Calculated properties

| Compound | Symmetry | Case | Method | Optical dielectric constant (AMSET input) |
|---|---|---|---|---|
| gallium phosphide | Pnnm | temperature: 300, bands: hse06, carriers: holes, doping: 19 | perturbation theory (r2SCAN) | 9.1 |